The (010) surface of suredaite (PbSnS3) (3.9 Å film) was studied in r2SCAN, where its surface ionisation energy equals 6.4 eV.

Within HSE06, C13H11CdCl2NO5(001) in P21 (Cl-terminated, with Cl and Cd beneath, from the bulk band edges) is found to have a surface ionisation energy of 8.3 eV.

Within r2SCAN+U, K2Fe(SO4)F3(100) in Pbcn (K-terminated, with F beneath, from the bulk band edges) is found to have a surface ionisation energy of 6.1 eV.

A sheet of HfZrTi2Se8 (+1% uniaxial strain in its plane, at right angles to a shortest lattice vector, other dimensions held) was studied in r2SCAN, where its ionisation energy equals 5.7 eV.

α-Mn2GeO4(100) (Mn-terminated, with 2 O beneath, from the bulk band edges) was studied in HSE06, where its surface ionisation energy equals 5.3 eV.

Within r2SCAN+rVV10, the (111) surface of BaSrAuAs in F-43m (ending in half a plane of Au over Ba, from the bulk band edges) is found to have a surface ionisation energy of 3.0 eV.

Within r2SCAN, Ba3H5I(010) in Cmcm is found to have a surface ionisation energy of 4.8 eV.

Within HSE06, ordered AgIn0.5Ga0.5S2(101) in I-4 (S-terminated, with In beneath, from the bulk band edges) is found to have a surface ionisation energy of 6.5 eV.

CsFe3(SeO3)2F6(11-22) in P-3m1 (O-terminated, with a half layer of F, O, a half layer of Se, Fe, a half layer of F, F, O, O, CsFe and O beneath, from the bulk band edges) was studied in r2SCAN+U, where its surface ionisation energy equals 7.8 eV.

CaLa4Si3O13(10-10) in P63 (O-terminated, with O and SiO beneath, from the bulk band edges) was studied in r2SCAN, where its surface ionisation energy equals 7.0 eV.

Ba3Y2O6(101) in I4/mmm was studied in r2SCAN, where its surface ionisation energy equals 4.2 eV.

Within HSE06, Mg6Ge2Si(013) in Immm (terminated by 3 Mg, with Ge2Si beneath, from the bulk band edges) is found to have a surface ionisation energy of 3.3 eV.

Sb2AsS2(10-1) in C2/m (S-terminated, with Sb beneath, from the bulk band edges) was studied in r2SCAN+rVV10, where its surface ionisation energy equals 5.2 eV.

TlTmTe2(01-12) in R-3m (Te-terminated, with TlTm beneath, from the bulk band edges) was studied in HSE06 (remark: 4f levels left out), where its surface ionisation energy equals 4.8 eV.

Within N12-SX, LiCNS(010) in Pnma (5.4 Å film) (remark: doubtful: the cells may differ in a second way, such as a distortion that only some of them made, so their differences needn't come from the stated change) is found to have a surface ionisation energy of 7.2 eV.

Within r2SCAN, olivine-type Mg2GeS4(121) (S-terminated, with 2 S beneath, from the bulk band edges) is found to have a surface ionisation energy of 6.9 eV.

α-PbO2-type SnO2(023) in Pbcn (terminated by Sn0.25O0.5 (out of SnO2), with Sn0.75O1.5 (out of SnO2) and SnO2 beneath, from the bulk band edges) was studied in r2SCAN, where its surface ionisation energy equals 7.6 eV. Experiment gives SnO2 (P42/mnm) a surface ionisation energy of 7.9 eV (valence band maximum relative to vacuum).

The (11-20) surface of InGa3N2As2 in R3m (7.2 Å film) was studied in PBEsol, where its surface ionisation energy equals 4.9 eV.

Within r2SCAN, Cu2ZnO4(100) in Fd-3m (terminated by a half layer of Zn, with 2 O beneath, from the bulk band edges) is found to have a surface ionisation energy of 6.1 eV.

LiHSO4(010) in P21/c (LiO-terminated, with O beneath, from the bulk band edges) was studied in HSE06, where its surface ionisation energy equals 8.8 eV.

The (11-1) surface of AgGaSeS in Cc (ending in S over Ga, from the bulk band edges) was studied in HSE06, where its surface ionisation energy equals 6.4 eV.

Within r2SCAN, MgAl2O4 spinel(100) in Fd-3m is found to have a surface ionisation energy of 6.5 eV.

Within r2SCAN+rVV10, KAgSe(110) in P4/nmm (terminated by a half layer of Ag, with KSe beneath, from the bulk band edges) is found to have a surface ionisation energy of 4.1 eV.

Within r2SCAN, the (131) surface of Cs6MgSc4TiS12 in P2/m is found to have a surface ionisation energy of 4.2 eV.